formula; space group; functional; remark; result
Fe12Sc; I4/mmm; r²SCAN; -; total magnetization per formula unit 30.30 μ_B
RuW2B12; Immm; SCAN; -; total magnetic moment per formula unit 0.00 μB
RhNiMnSc; Pmmm; HSE; another spin order may be lower; net moment 5.07 μB/formula unit
InNbRh2; Fm-3m; r²SCAN; -; magnetic moment per formula unit 1.11 μB